Within r2SCAN meta-GGA, Ba₃Mg₄Au₄ (space group No. 217) is found to have a number of electrons in occupied 5p states per Ba atom of 6.0, a barium 5p band centre (filled states only, Fermi level at zero) of -14.42 eV, a number of electrons in occupied 5d states per Au atom of 9.9 and a gold 5d band centre (filled states only, Fermi level at zero) of -4.78 eV. BaHgSn₂Br₈ (space group No. 2) was studied in r²SCAN+rVV10, where its number of electrons in occupied 5p states per Sn atom equals 1.5, its number of electrons in occupied 4p states per Br atom equals 5.5 and its bromine 4p band centre (filled states only, valence band top at zero) equals -2.08 eV. Within r²SCAN+rVV10, C₁₂H₂₈N₁₂O₂ (space group No. 2) is found to have a number of electrons in occupied 2p states per C atom of 2.9, a carbon 2p band centre (filled states only, valence band top at zero) of -5.24 eV, a number of electrons in occupied 1s states per H atom of 0.7, a hydrogen 1s band centre (filled states only, valence band top at zero) of -5.37 eV, a number of electrons in occupied 2p states per O atom of 4.8 and an oxygen 2p band centre (filled states only, valence band top at zero) of -3.22 eV. Within r²SCAN+U, CaCuIrO5 (space group P-1) is found to have a number of electrons in occupied 3d states per Cu atom of 9.2, a copper 3d band centre (filled states only, valence band top at zero) of -3.66 eV, a number of electrons in occupied 5d states per Ir atom of 6.1, an iridium 5d band centre (filled states only, valence band top at zero) of -4.94 eV, a number of electrons in occupied 2p states per O atom of 5.0 and an oxygen 2p band centre (filled states only, valence band top at zero) of -3.41 eV. Within r²SCAN+rVV10, Ba2NiRhBi4 (space group Amm2) is found to have a number of electrons in occupied 6s states per Bi atom of 1.8, a bismuth 6s band centre (filled states only, Fermi level at zero) of -11.03 eV, a number of electrons in occupied 6p states per Bi atom of 3.7 and a bismuth 6p band centre (filled states only, Fermi level at zero) of -2.76 eV. Within r²SCAN+rVV10, K₄Ce₃PuSe₈ (space group No. 166) is found to have a number of electrons in occupied 5f states per Pu atom of 5.3, a plutonium 5f band centre (filled states only, valence band top at zero) of -1.15 eV, a number of electrons in occupied 4p states per Se atom of 4.8 and a selenium 4p band centre (filled states only, valence band top at zero) of -2.70 eV. ZrNi₂Zn (space group No. 194) was studied in r2SCAN meta-GGA, where its number of electrons in occupied 4d states per Zr atom equals 3.3, its zirconium 4d band centre (filled states only, Fermi level at zero) equals -2.47 eV, its number of electrons in occupied 3d states per Ni atom equals 8.9, its nickel 3d band centre (filled states only, Fermi level at zero) equals -2.04 eV, its number of electrons in occupied 3d states per Zn atom equals 9.9 and its zinc 3d band centre (filled states only, Fermi level at zero) equals -7.33 eV. La₂NiFeO₆ (space group No. 12) was studied in r²SCAN+U, where its number of electrons in occupied 5d states per La atom equals 1.1, its lanthanum 5d band centre (filled states only, Fermi level at zero) equals -3.64 eV, its number of electrons in occupied 4f states per La atom equals 0.2, its lanthanum 4f band centre (filled states only, Fermi level at zero) equals -2.76 eV, its number of electrons in occupied 3d states per Ni atom equals 8.1 and its nickel 3d band centre (filled states only, Fermi level at zero) equals -3.76 eV. Cs₄CaNi₃F₁₂ (space group No. 166) was studied in r²SCAN+U, where its number of electrons in occupied 5p states per Cs atom equals 6.0, its cesium 5p band centre (filled states only, valence band top at zero) equals -5.42 eV, its number of electrons in occupied 3d states per Ni atom equals 8.2, its nickel 3d band centre (filled states only, valence band top at zero) equals -1.60 eV, its number of electrons in occupied 2p states per F atom equals 5.8 and its fluorine 2p band centre (filled states only, valence band top at zero) equals -2.36 eV. C₁₄H₁₅NO₂ (space group No. 41) was studied in r²SCAN+rVV10, where its number of electrons in occupied 2p states per C atom equals 2.8, its carbon 2p band centre (filled states only, valence band top at zero) equals -5.79 eV, its number of electrons in occupied 1s states per H atom equals 0.7, its hydrogen 1s band centre (filled states only, valence band top at zero) equals -6.55 eV, its number of electrons in occupied 2p states per O atom equals 4.2 and its oxygen 2p band centre (filled states only, valence band top at zero) equals -5.39 eV. Na2AcInS4 (space group Imma) was studied in r2SCAN meta-GGA, where its number of electrons in occupied 5s states per In atom equals 0.9, its indium 5s band centre (filled states only, valence band top at zero) equals -5.19 eV, its number of electrons in occupied 5p states per In atom equals 1.5, its number of electrons in occupied 6d states per Ac atom equals 1.8, its number of electrons in occupied 5f states per Ac atom equals 0.5 and its actinium 5f band centre (filled states only, valence band top at zero) equals -2.22 eV. Within r2SCAN meta-GGA, Bi2CdGeO6 (space group Pbcn) is found to have a number of electrons in occupied 4s states per Ge atom of 0.5, a germanium 4s band centre (filled states only, valence band top at zero) of -7.04 eV, a number of electrons in occupied 4p states per Ge atom of 1.0, a germanium 4p band centre (filled states only, valence band top at zero) of -4.06 eV, a number of electrons in occupied 2p states per O atom of 5.1 and an oxygen 2p band centre (filled states only, valence band top at zero) of -2.50 eV. Within r2SCAN meta-GGA, Ca2Ni2Ge2N (space group C2/m) is found to have a number of electrons in occupied 3d states per Ni atom of 8.7, a nickel 3d band centre (filled states only, Fermi level at zero) of -2.40 eV, a number of electrons in occupied 4s states per Ge atom of 1.6, a germanium 4s band centre (filled states only, Fermi level at zero) of -8.95 eV, a number of electrons in occupied 4p states per Ge atom of 3.4 and a germanium 4p band centre (filled states only, Fermi level at zero) of -2.98 eV. PrHoSe₃ (space group No. 63) was studied in r²SCAN+rVV10, where its number of electrons in occupied 5d states per Pr atom equals 1.8, its number of electrons in occupied 5d states per Ho atom equals 1.8, its number of electrons in occupied 4p states per Se atom equals 4.7 and its selenium 4p band centre (filled states only, valence band top at zero) equals -2.32 eV. Ba3SrPt2 (space group C2/m) was studied in r²SCAN+rVV10, where its number of electrons in occupied 5p states per Ba atom equals 6.0, its barium 5p band centre (filled states only, Fermi level at zero) equals -14.07 eV, its number of electrons in occupied 5d states per Pt atom equals 9.5 and its platinum 5d band centre (filled states only, Fermi level at zero) equals -2.94 eV. Sc₂Hf₂Sn₂C (space group No. 139) was studied in r2SCAN meta-GGA, where its number of electrons in occupied 3d states per Sc atom equals 1.7, its scandium 3d band centre (filled states only, Fermi level at zero) equals -2.03 eV, its number of electrons in occupied 5d states per Hf atom equals 3.0, its hafnium 5d band centre (filled states only, Fermi level at zero) equals -2.96 eV, its number of electrons in occupied 5s states per Sn atom equals 1.4 and its tin 5s band centre (filled states only, Fermi level at zero) equals -7.88 eV. RhTeCl (space group No. 12) was studied in r²SCAN+rVV10, where its number of electrons in occupied 3p states per Cl atom equals 5.4 and its chlorine 3p band centre (filled states only, valence band top at zero) equals -4.14 eV. C₁₀H₁₀CrO₅S (space group No. 2) was studied in r²SCAN+rVV10, where its number of electrons in occupied 2p states per O atom equals 4.4, its oxygen 2p band centre (filled states only, valence band top at zero) equals -6.36 eV, its number of electrons in occupied 3p states per S atom equals 3.7 and its sulfur 3p band centre (filled states only, valence band top at zero) equals -3.45 eV. Within r²SCAN+rVV10, C₂₂H₂₆N₄O₄ (space group No. 2) is found to have a number of electrons in occupied 2p states per C atom of 2.8, a carbon 2p band centre (filled states only, valence band top at zero) of -4.65 eV, a number of electrons in occupied 1s states per H atom of 0.7, a hydrogen 1s band centre (filled states only, valence band top at zero) of -5.43 eV, a number of electrons in occupied 2p states per O atom of 4.7 and an oxygen 2p band centre (filled states only, valence band top at zero) of -3.41 eV. Sc₃MgC₄ (space group No. 71) was studied in r2SCAN meta-GGA, where its number of electrons in occupied 3d states per Sc atom equals 1.9, its scandium 3d band centre (filled states only, Fermi level at zero) equals -2.69 eV, its number of electrons in occupied 2p states per C atom equals 3.4 and its carbon 2p band centre (filled states only, Fermi level at zero) equals -4.43 eV. La₄CoSb₂ (space group No. 139) was studied in r²SCAN+rVV10, where its number of electrons in occupied 5d states per La atom equals 2.2, its lanthanum 5d band centre (filled states only, Fermi level at zero) equals -2.19 eV, its number of electrons in occupied 4f states per La atom equals 0.2, its lanthanum 4f band centre (filled states only, Fermi level at zero) equals -1.67 eV, its number of electrons in occupied 3d states per Co atom equals 7.9 and its cobalt 3d band centre (filled states only, Fermi level at zero) equals -2.32 eV. AuSb3 (space group Cmmm) was studied in r²SCAN+rVV10, where its number of electrons in occupied 5d states per Au atom equals 9.6, its gold 5d band centre (filled states only, Fermi level at zero) equals -4.96 eV, its number of electrons in occupied 5s states per Sb atom equals 1.8, its antimony 5s band centre (filled states only, Fermi level at zero) equals -9.27 eV, its number of electrons in occupied 5p states per Sb atom equals 3.3 and its antimony 5p band centre (filled states only, Fermi level at zero) equals -3.35 eV. Within r2SCAN meta-GGA, SrTiOsO₆ (space group No. 5) is found to have a number of electrons in occupied 3d states per Ti atom of 2.0, a titanium 3d band centre (filled states only, valence band top at zero) of -4.23 eV, a number of electrons in occupied 5d states per Os atom of 5.0, an osmium 5d band centre (filled states only, valence band top at zero) of -5.39 eV, a number of electrons in occupied 2p states per O atom of 4.9 and an oxygen 2p band centre (filled states only, valence band top at zero) of -3.67 eV. Within r2SCAN meta-GGA, Ca₃Ce₂TiAs₆ (space group No. 12) is found to have a number of electrons in occupied 5d states per Ce atom of 2.3, a number of electrons in occupied 4f states per Ce atom of 1.0, a cerium 4f band centre (filled states only, valence band top at zero) of -0.68 eV, a number of electrons in occupied 3d states per Ti atom of 2.6, a titanium 3d band centre (filled states only, valence band top at zero) of -1.89 eV and a number of electrons in occupied 4s states per As atom of 1.6. Within r²SCAN+U, RaMn₃(PO₄)₃ (space group No. 74) is found to have a number of electrons in occupied 3d states per Mn atom of 5.1, a manganese 3d band centre (filled states only, valence band top at zero) of -2.91 eV, a number of electrons in occupied 3p states per P atom of 1.1, a phosphorus 3p band centre (filled states only, valence band top at zero) of -6.17 eV, a number of electrons in occupied 2p states per O atom of 5.1 and an oxygen 2p band centre (filled states only, valence band top at zero) of -4.04 eV. Sc₄Au₂O (space group No. 139) was studied in r2SCAN meta-GGA, where its number of electrons in occupied 3d states per Sc atom equals 1.8, its scandium 3d band centre (filled states only, Fermi level at zero) equals -2.00 eV, its number of electrons in occupied 5d states per Au atom equals 9.5, its gold 5d band centre (filled states only, Fermi level at zero) equals -5.13 eV, its number of electrons in occupied 2p states per O atom equals 5.0 and its oxygen 2p band centre (filled states only, Fermi level at zero) equals -6.31 eV. Within r2SCAN meta-GGA, YAu2Ge2 (space group I4/mmm) is found to have a number of electrons in occupied 4p states per Ge atom of 3.1 and a germanium 4p band centre (filled states only, Fermi level at zero) of -4.21 eV. Within r2SCAN meta-GGA, La₂ScRh₃Sb₄ (space group No. 115) is found to have a number of electrons in occupied 5d states per La atom of 2.1, a lanthanum 5d band centre (filled states only, Fermi level at zero) of -2.49 eV, a number of electrons in occupied 4f states per La atom of 0.2, a lanthanum 4f band centre (filled states only, Fermi level at zero) of -1.58 eV, a number of electrons in occupied 3d states per Sc atom of 1.8 and a scandium 3d band centre (filled states only, Fermi level at zero) of -1.89 eV. Ru₄IrGa₅ (space group No. 123) was studied in r2SCAN meta-GGA, where its number of electrons in occupied 4p states per Ga atom equals 2.0 and its gallium 4p band centre (filled states only, Fermi level at zero) equals -4.22 eV. Within r²SCAN+rVV10, CdP₁₅ (space group No. 2) is found to have a number of electrons in occupied 4d states per Cd atom of 10, a cadmium 4d band centre (filled states only, Fermi level at zero) of -10.04 eV, a number of electrons in occupied 3p states per P atom of 3.4 and a phosphorus 3p band centre (filled states only, Fermi level at zero) of -5.33 eV. Ba₆Sr₃Zn (space group No. 11) was studied in r2SCAN meta-GGA, where its number of electrons in occupied 5p states per Ba atom equals 6.0, its barium 5p band centre (filled states only, Fermi level at zero) equals -14.68 eV, its number of electrons in occupied 3d states per Zn atom equals 10 and its zinc 3d band centre (filled states only, Fermi level at zero) equals -7.13 eV. Within r2SCAN meta-GGA, Mg₃Rh₄Ge (space group No. 139) is found to have a number of electrons in occupied 4d states per Rh atom of 8.7, a rhodium 4d band centre (filled states only, Fermi level at zero) of -2.19 eV, a number of electrons in occupied 4s states per Ge atom of 1.4, a germanium 4s band centre (filled states only, Fermi level at zero) of -9.47 eV, a number of electrons in occupied 4p states per Ge atom of 2.9 and a germanium 4p band centre (filled states only, Fermi level at zero) of -4.15 eV.